MgIn (P4/mmm) / PBEsol, quasi-harmonic to first order, at constant pressure / constant-pressure heat capacity at 300 K calculated with PBEsol: 51.0 J/(mol K)
orthorhombic MoGe2, element: Ge / a learned potential, harmonic, on a structure that the potential relaxed and DFT didn't / MLIP ratio of the top to the bottom of the first phonon gap (1 if gapless): 1 / ZPE (MLIP): 38.1 meV atom⁻¹ / MLIP vibrational entropy S_vib at 298 K: 82.5 J/(mol K) / Ge phonon band center (MLIP): 197 1/cm / single-axis rms vibrational amplitude of germanium at 298 K with a machine learning interatomic potential: 0.062 angstrom
Sr2NCl (R-3m) / PET-OMAD-S (machine-learned potential) / lowest optical-branch frequency at the BZ center (negative for an imaginary mode): 107.1 1/cm / mean linear expansion coefficient α at 300 K: 17.65 10⁻⁶/K / in-plane (⊥ c) coefficient of linear thermal expansion at 300 K: 13.43 10⁻⁶/K / linear thermal expansivity along c at 300 K: 26.09 10⁻⁶/K / Grüneisen γ(300 K): 1.558 / isobaric heat capacity C_p at T = 300 K: 95.20 J/(mol K)
NaCl-type HoP / PBEsol, quasi-harmonic to first order, at constant pressure / constant-pressure heat capacity at 300 K calculated with PBEsol: 46.6 J/(mol K)